Computed values

compound	symmetry	system	method	result
cubic Ti6Ga2O	Fm-3m, cubic	-	Boltzmann equation in r2SCAN	κ_L,max/κ_L,min at 300 K (r2SCAN, BTE) 1.00; lowest principal lattice thermal conductivity at 300 K from the phonon Boltzmann equation with r2SCAN force constants 12.89 W/mK; mean phonon Γ/ω (r2SCAN, 300 K) 0.8 %; lattice thermal conductivity (κ_xx + κ_yy + κ_zz)/3 at 300 K (r2SCAN, BTE) 12.89 W/mK
NiAs-type zirconium monotelluride	P63/mmc, hexagonal	-	r2SCAN meta-GGA	EFG tensor eigenvalue V_zz for Zr -0.20 ×10²¹ V/m²; η_Q(Zr) 0.00; absolute value of the nuclear quadrupole coupling constant of zirconium 0.845 MHz; highest pure quadrupole resonance frequency of zirconium 0.254 MHz; EFG tensor eigenvalue V_zz for Te 7.90 ×10²¹ V/m²; η_Q(Te) 0.00
rhombohedral LuCuO2(11-20) surface	R-3m, rhombohedral	top layer LuCuO2, then LuCuO2	r2SCAN meta-GGA	E_surf 1.21 J/m2
orthorhombic Ti2PtSi2	Immm, orthorhombic	-	r2SCAN meta-GGA	electron-phonon coupling strength λ 0.396; conduction-electron mean free path at 300 K 4.610 nm
monoclinic Hf2TiFe2Pd2As4	Pm, monoclinic	-	r2SCAN meta-GGA	DOS at the Fermi level 0.17 per eV per atom
triclinic GaSiO2	P1, triclinic	-	r2SCAN meta-GGA	net magnetic moment μ 0.00 μ_B/atom
monoclinic CrPTeS3	C2/m, monoclinic	-	r2SCAN+rVV10	specific heat capacity at constant volume c_V (T = 298 K) 0.423 J/(g K)
CrPaAsO6	P-31c	-	r2SCAN+U	local magnetic moment on Cr 2.29 Bohr magnetons; local magnetic moment on As -0.13 Bohr magnetons; local magnetic moment on O -0.06 Bohr magnetons
NaMg(SO4)F	C2/c	(100) surface, ending in O over O and NaMgSF, from the bulk band edges	HSE06 hybrid DFT	surface IP 8.66 eV
orthorhombic FeNi3	Cmmm, orthorhombic	-	r2SCAN meta-GGA	elastic shear modulus 96.2 GPa; E 250 GPa; Poisson ratio (ν) 0.30; mass density 8.86 g/cm^3; bulk modulus under hydrostatic loading 208 GPa; A_U 1.1
orthorhombic NiCuAl	Cmcm, orthorhombic	-	r2SCAN meta-GGA	net transport spin polarization along the majority-spin direction 0.00 %; minimum plasma energy ħω_p over all directions 4.97 eV; maximum plasma frequency over all directions 7.19 eV; electron mean free path–resistivity product λρ_0 10.9 10⁻¹⁶ Ω m²; resistivity × electron MFP, best axis 7.8 10⁻¹⁶ Ω m²; product of bulk resistivity and mean free path along the least favourable axis 15.1 10⁻¹⁶ Ω m²
monoclinic Li2GaMnSe4	P2/m, monoclinic	AFM, alternating (100) planes	r2SCAN meta-GGA	net magnetic moment μ 0.00 μ_B/atom